- HgO3Ta in P-31m: r2SCAN meta-GGA crystal density 7.79 g/cm3, energy above the convex hull of competing phases 30 meV atom⁻¹, cohesion energy 5.62 eV per atom
- RbBiF6 in R-3: DFT (PBE) crystal density 4.42 g/cm3, energy above the convex hull of competing phases -203 meV atom⁻¹, cohesion energy 3.50 eV per atom
- Cd2CsF6Rb in P4/mmm: r2SCAN+rVV10 crystal density 5.36 g/cm3, energy above the convex hull of competing phases -1 meV atom⁻¹, cohesion energy 3.72 eV per atom
- Lu3Co2In4 in P-6: r2SCAN meta-GGA crystal density 9.85 g/cm3, energy above the convex hull of competing phases 3 meV atom⁻¹, cohesion energy 3.95 eV per atom, density of states at the Fermi level 0.32 per eV per atom